Computed values

r2SCAN+rVV10 run on Cr4GeTe8 (space group F-43m), at T = 300 K (remark: metallic, and in good metals electrons carry most of the heat; the lattice part leaves out scattering by electrons, so may be too high) finished: phonon thermal conductivity = 4.6 W/mK, k_L (no isotope scattering) = 4.7 W/mK, lattice thermal conductivity κ_L for 100 nm grains = 2.5 W/mK, thermal diffusivity of the lattice = 3.2 mm²/s, C_V = 1.43 MJ/(m³ K), mode-heat-capacity-weighted average anharmonic linewidth as a percentage of frequency = 0.86
r2SCAN meta-GGA run on fingerite (V6Cu11O26) finished: maximum local spin magnetic moment μ_spin within a sphere = 0.66 Bohr magnetons
r2SCAN+rVV10 run on ordered Ag2Se0.5S0.5 (space group I41md) finished: average electron effective mass = 0.24 m_0
r2SCAN meta-GGA run on scandium manganese aluminum carbide (Sc2Mn4Al3C3) (space group C2/c) finished: elastic shear modulus = 112 GPa, elastic modulus = 253 GPa, Poisson coefficient = 0.13, ρ = 4.72 g/cm^3, hydrostatic bulk modulus = 115 GPa, universal anisotropy = 0.02
r2SCAN+rVV10 with HSE06 band edges run on tetragonal AuI(001)/cubic InP(100) interface finished: valence band offset of AuI with respect to InP = -0.821 eV, conduction band offset of AuI with respect to InP = -0.101 eV
r2SCAN meta-GGA run on ordered Mg0.8Cd0.2S (space group P3m1) finished: average electron effective mass = 0.40 m_0
r2SCAN+rVV10 run on film of fluorite-type NiSi2(110) on C15 YRh2(110) finished: work of separation W_sep = 3.49 J m-2, shortest film–substrate distance = 2.33 Å, contact potential across the interface = 0.47 eV
r2SCAN meta-GGA run on AuAsF6 (space group Ia-3) finished: principal component of the electric field gradient at the arsenic site = -0.16 ×10²¹ V/m², arsenic electric field gradient (EFG) asymmetry parameter = 0.00, magnitude of e²qQ/h at the As site = 1.20 MHz, highest zero-field quadrupole resonance frequency of the As nuclei = 0.600 MHz, principal component of the electric field gradient at the fluorine site = 20.8 ×10²¹ V/m², fluorine electric field gradient (EFG) asymmetry parameter = 0.09
r2SCAN meta-GGA run on intermetallic Zr3TlIn2 (space group P4/mmm) finished: avg. Bader vol. (Zr) = 18.3 Å3, avg. Bader vol. (Tl) = 26.8 Å3, avg. Bader vol. (In) = 25.5 Å3
r2SCAN meta-GGA run on AgCu2IrCl8 (space group P-1) finished: Fermi-level DOS including spin-orbit effects = 0.47 per eV per atom
DFT (PBEsol) run on intermetallic Rh2PdAl3 (space group P4/mmm) finished: ΔE_f = -1.01 eV atom⁻¹
r2SCAN+rVV10 run on CdI2-type PtO2 finished: per-axis rms displacement of Pt atoms from equilibrium at 0 K = 0.026 Å, per-axis rms displacement of O atoms from equilibrium at 0 K = 0.048 Å
r2SCAN meta-GGA run on tetragonal YOF (space group P4/nmm), strained +1.5% in shear between [110] and [001] (remark: without LO-TO splitting) finished: highest-frequency Γ mode without LO–TO splitting = 548 1/cm
r2SCAN meta-GGA run on intermetallic BaCa3Pt (space group Pm-3m) finished: unscreened Drude plasma energy = 2.67 eV, energy of the lowest plasmon mode = 7.12 eV, localised surface plasmon Q factor (−ε_1/ε_2) for 633 nm light = 0.41, solar absorptivity of the opaque material = 49 %, visible light transmission (VLT) through a 10 nm film = 48 %, average interband dielectric loss factor ε″ over the 800–2500 nm band = 21
r2SCAN meta-GGA run on intermetallic CeAgSn (space group P63mc) finished: density of electronic states at ε_F = 0.039 per eV per atom
r2SCAN meta-GGA run on intermetallic Cu2Sn3 (space group P63/mmc) finished: elastic shear modulus = 26.5 GPa, elastic modulus = 71.4 GPa, Poisson coefficient = 0.35, ρ = 7.77 g/cm^3, hydrostatic bulk modulus = 78.2 GPa, universal anisotropy = 0.20
r2SCAN+rVV10 run on C13H17ClN4O4 (space group P21) finished: electron density-of-states effective mass = 9.1 m_0, effective conduction band density of states (300 K) = 6.9e+20 cm^-3, splitting between the lowest and second-lowest conduction bands = 0.00 eV, m_h = 8.3 m_0, DOS effective mass m*_DOS (holes) = 8.6 m_0, valence-band effective DOS at room temperature = 6.3e+20 cm^-3
r2SCAN meta-GGA run on barium cerium copper sulfide (Ba2CeCu2S5) (space group C2/m) finished: electron effective mass along b = 6.7 m_0
r2SCAN+rVV10 run on sodium cerium palladium selenide (NaCePdSe3) (space group P21/m) finished: Pd–Se nearest-neighbor distance = 2.46 Å, Ce–Se nearest-neighbor distance = 2.82 Å, Na–Se nearest-neighbor distance = 3.05 Å
r2SCAN+rVV10 run on film of orthorhombic Nb3B4(001) on fcc Al(110), lattice match 4 finished: work of separation W_sep = 3.66 J m-2, shortest film–substrate distance = 2.41 Å, contact potential across the interface = 0.144 eV
HSE06 hybrid DFT run on Ge, S on a lattice site paired with Sn on a lattice site (S_{Ge}–Sn_{Ge}) finished: (+2/+1) thermodynamic transition level above the valence band edge = 0.33 eV, (+2/+1) thermodynamic transition level below the conduction band edge = 0.42 eV, (+1/0) thermodynamic transition level above the valence band edge = 0.48 eV, (+1/0) thermodynamic transition level below the conduction band edge = 0.27 eV
HSE06 hybrid DFT run on Sr2Na4GeP4 (space group Cc) finished: calculated band gap = 1.34 eV
r2SCAN meta-GGA run on intermetallic Ni2RuRh (space group I-4m2) finished: ρλ along the worst axis = 14.3 ×10⁻¹⁶ Ω m²
HSE06 hybrid DFT run on silver cadmium tin sulfide (Ag2CdSnS4) (space group I-42m), Sr-on-Ag substitution (Sr_{Ag}) finished: (+1/0) thermodynamic transition level above the valence band edge = 1.29 eV, (+1/0) thermodynamic transition level below the conduction band edge = 0.02 eV